Simulation summary

triclinic KLiNp₂Cl₈ (P-1, No. 2) was studied in r²SCAN+rVV10, where its average electron effective mass equals 31.00 m_e. the Si0.625Ge0.3125Sn0.0625–Ge0.75Si0.25 heterointerface on Ge0.75Si0.25(001) was studied in HSE06+SOC, where its conduction band lineup (second layer measured from the first layer) equals 0.288 eV, its valence band lineup (first layer measured from the second layer) equals -0.194 eV, its calculated bandgap of the first layer equals 0.831 eV and its calculated bandgap of the second layer equals 0.925 eV. trigonal WNF (P-3, No. 147) was studied in r²SCAN, where its cell volume per atom equals 11.9 Å^3/atom. tetragonal Sc₂Mn₅ (I4/mmm, No. 139) was studied in r²SCAN, where its largest local moment equals 3.93 μ_B, its magnetization equals 0.00 T, its absolute DOS spin polarization at EF equals 0.00 % and its min(E_non-FM) − EFM equals -128 meV per magnetic atom.